Simulation summary

r²SCAN run on Sc2PdAl in Fm-3m finished: cell volume V = 302.6 Å³, number of atoms in the cell = 16, volume per atom = 18.91 Å³
PET-OMAD-S (machine-learned potential) run on ZrTiSi2 in Cmmm finished: conventional cell volume = 127.0 Å³, number of atoms in the cell = 8